{"compound": "HfTi2SiC4", "space_group": "P3m1", "method": "PET-MAD-S 1.6 (machine-learned potential)", "unit cell volume (8 atoms) [Å³]": 104.3, "volume per atom [Å³]": 13.04}
{"compound": "chalcopyrite silver aluminum telluride", "method": "r2SCAN", "unit cell volume (Z = 4) [Å³]": 490.9}
{"compound": "HfTi2", "space_group": "P-62m", "method": "GAM", "unit cell volume [Å³]": 115.6, "number of formula units Z": 2, "volume per atom [Å³]": 19.27}
{"compound": "monoclinic WO3", "space_group": "P21/c", "method": "PBEsol", "unit cell volume [Å³]": 438.7, "number of atoms in the cell": 32, "volume per atom [Å³]": 13.71}
{"compound": "La3Ir2PtSn3", "space_group": "P-62m", "method": "PBEsol", "unit cell volume (9 atoms) [Å³]": 203.1}
{"compound": "KNaS", "space_group": "P-62m", "method": "r2SCAN", "unit cell volume (Z = 3) [Å³]": 225.9}
{"compound": "CaMgSc₄In₆", "space_group": "C2/m", "method": "HISS", "unit cell volume [Å³]": 558.8, "number of formula units Z": 2}
{"compound": "Pt₈Cu₄Pb", "space_group": "I4/mmm", "method": "r2SCAN", "unit cell volume (26 atoms) [Å³]": 395.7}
{"compound": "CaFeF5", "space_group": "P21/c", "method": "r2SCAN+U", "unit cell volume [Å³]": 397.6, "number of atoms in the cell": 28}
{"compound": "Sc₂ZrGaN", "space_group": "P4/mmm", "method": "WC", "unit cell volume (Z = 1) [Å³]": 82.45}
{"compound": "LaTi₂Al₂₀", "space_group": "Fd-3m", "method": "r2SCANh", "unit cell volume (184 atoms) [Å³]": 3135, "volume per atom [Å³]": 17.04}
{"compound": "Nb₄V₃C₆", "space_group": "R3", "method": "r2SCAN", "unit cell volume (hexagonal axes, Z = 3) [Å³]": 436.4}
{"compound": "CsRbNiC₂", "space_group": "P-6m2", "method": "LDA", "unit cell volume [Å³]": 116.8, "number of atoms in the cell": 5}
{"compound": "Rh₄Zn₃Sn", "space_group": "R-3m", "method": "r2SCAN", "unit cell volume (hexagonal axes, 24 atoms) [Å³]": 338.6}
{"compound": "RbK₇O₄", "space_group": "Imm2", "method": "MACE-MPA-0 (machine-learned potential)", "unit cell volume [Å³]": 657.6, "number of formula units Z": 2}
{"compound": "NbVGe2Sb2", "space_group": "P4mm", "method": "PBEsol", "unit cell volume (Z = 1) [Å³]": 106.7}
{"compound": "MgLaCo₂P₂", "space_group": "P-3m1", "method": "LDA", "unit cell volume (6 atoms) [Å³]": 89.72}
{"compound": "Ni2PtAl3", "space_group": "P4/mmm", "method": "r2SCAN", "unit cell volume [Å³]": 75.78, "number of formula units Z": 1}
{"compound": "Ta2Pd4Ag3", "space_group": "C2/m", "method": "PET-OMAD-S (machine-learned potential)", "unit cell volume (18 atoms) [Å³]": 279.9}
{"compound": "MgAl₂Se₄", "space_group": "R-3m", "method": "r2SCANh", "unit cell volume (hexagonal axes) [Å³]": 515.6, "number of atoms in the cell": 21}
{"compound": "NaFeS₂", "space_group": "I4/mcm", "method": "r2SCAN", "unit cell volume [Å³]": 311.7, "number of atoms in the cell": 16}
{"compound": "anatase-type zirconia", "space_group": "I4₁/amd", "method": "PET-MAD-S 1.6+D3(BJ) (machine-learned potential)", "unit cell volume [Å³]": 171.4, "number of formula units Z": 4}
{"compound": "ZrRhCu₂", "space_group": "Pmmn", "method": "r2SCAN", "unit cell volume [Å³]": 116.1, "number of atoms in the cell": 8, "volume per atom [Å³]": 14.51}
{"compound": "CdTlPSe", "space_group": "R3m", "method": "WC", "unit cell volume (hexagonal axes) [Å³]": 337.7, "number of atoms in the cell": 12}
{"compound": "Rb₂K₂CdP₂", "space_group": "R-3m", "method": "PBEsol", "unit cell volume (hexagonal axes, 21 atoms) [Å³]": 779.1, "volume per atom [Å³]": 37.10}
{"compound": "ordered Mg₀.₅Zn₀.₅S", "space_group": "Pmc2₁", "method": "MACE-MPA-0 (machine-learned potential)", "unit cell volume (8 atoms) [Å³]": 173.5, "volume per atom [Å³]": 21.69}
{"compound": "Hf₃MoRu₂", "space_group": "P4/mmm", "method": "PET-OMAD-S (machine-learned potential)", "unit cell volume (Z = 1) [Å³]": 101.4}
{"compound": "Eu₃SnI₈", "space_group": "P-3m1", "method": "r2SCAN+rVV10", "unit cell volume (12 atoms) [Å³]": 513.7}
{"compound": "Zr₂S", "space_group": "P-3m1", "method": "mBEEF", "unit cell volume [Å³]": 60.41, "number of formula units Z": 1}
{"compound": "Ca₂Y₂O₅", "space_group": "P-1", "method": "r2SCAN", "unit cell volume (Z = 2) [Å³]": 276.3}
{"compound": "rock-salt hafnium monoboride", "space_group": "Fm-3m", "method": "PET-OMAD-S (machine-learned potential)", "unit cell volume (Z = 4) [Å³]": 110.2}
{"compound": "Hg₂Zn₂Se₃Te", "space_group": "C2", "method": "r2SCAN", "unit cell volume [Å³]": 436.1, "number of formula units Z": 2}